Computed values

crystal	symmetry	method	remark	result
C₁₄H₁₈N₆	P1̄	r2SCAN+rVV10	-	mean Bader basin volume (C) 7.2 Å³; mean Bader basin volume (H) 6.5 Å³; mean Bader basin volume (N) 14.0 Å³
Co₂Ti₃NbP₆O₂₄	R3	hybrid DFT (HSE06)	-	calculated least direct gap 1.50 eV
Al₃InPAs₃	P3m1	r2SCAN+D3(BJ)	-	calculated band gap 1.47 eV
CrTeSe	P2₁/m	r2SCAN+rVV10	-	site moments (Cr) 2.75 μB; site moments (Te) -0.18 μB; site moments (Se) -0.18 μB
Zn₄AsPN₆	Cm	r2SCAN+D4	-	volume 10.8 Å³/atom
Zr₅K₄O₁₂	P3̄m1	DFT (r2SCAN)	has imaginary modes	most imaginary phonon frequency -39 cm-1; highest phonon frequency 881 cm-1
Zr₅MnN₆	C2/m	DFT (r2SCAN)	-	bulk modulus 246 GPa
Lu4Si3GeO14	Pm	DFT (r2SCAN)	-	mean electron effective mass 0.51 m_e